First-principles data

crystal	symmetry	method	result
ScInAlGaO6	R3	PBEsol	unit cell volume (hexagonal axes) 318.6 Å³; number of atoms in the cell 30
Cs2PtP2	C2/m	r²SCAN	unit cell volume (40 atoms) 1390 Å³